Simulation summary

| crystal | symmetry | functional | result |
|---|---|---|---|
| Cs2CdSn | Cmcm | r²SCAN with spin-orbit coupling | VB-edge spin splitting Δv from r2SCAN 0.000 meV; Rashba parameter at the VBM (r2SCAN) 0.00 eV Å; CBM spin splitting (r2SCAN) 0.000 meV; r2SCAN Rashba coefficient αR at the CBM 0.00 eV Å; valley splitting energy at the top of the valence band with the r2SCAN meta-GGA 0.000 meV |
| Pb2GaCl7 | Pmn2_1 | r²SCAN with spin-orbit coupling | VB-edge spin splitting Δv from r2SCAN 0.000 meV; Rashba parameter at the VBM (r2SCAN) 0.01 eV Å; CBM spin splitting (r2SCAN) 37 meV; valley splitting energy at the top of the valence band with the r2SCAN meta-GGA 0.000 meV |